Q: What does evGW0@r2SCAN give for the magnesium hafnium tin oxide Mg₂Hf₂SnO₈ (C2/m)?
A: The calculated bandgap energy is 5.98 eV.

Task: estimate the hybrid DFT (HSE06) result for the barium lead oxide Ba₃Pb₂O₃ (I4/mmm).
Answer: calculated bandgap energy 0.00 eV

Task: estimate the LAK result for Hf3Rh2PdAl3 (P-62m).
Answer: density of electronic states g(E) within roughly 0.2 eV on either side of the Fermi level 0.429 states/eV per atom

Q: What does r2SCAN, from the optical spectrum give for the scandium hafnium titanium nitride Sc₅HfTi₂N₈ (P2/m)?
A: The plasma frequency of the conduction electrons is 4.34 eV.

Q: What does hybrid DFT (HSE06) give for the cesium cerium fluoride CsCeF₆ (P4₂/m)?
A: The highest F on-site moment magnitude within atom-centered spheres is 0.49 μB.

Q: What does SevenNet-0 (machine-learned potential) give for Zn4Se3S (P-43m)?
A: The longitudinal wave speed cL in a polycrystal is 4.378 km/s, the transverse wave speed cT in a polycrystalline solid is 2.215 km/s and the Debye temperature derived from elastic moduli is 260.9 K.

Task: estimate the r2SCAN+rVV10 result for Fm-3m Ag(110) on R-3m KLaTe2(0001), fit 3.
Answer: d_min (film–substrate) 2.98 angstrom and dipole-induced potential shift at the interface 1.58 eV

Task: estimate the DFT (r2SCAN) result for intermetallic Y₂Ru₂Zn₃ (C2/m).
Answer: atomic volume 18.8 Å³/atom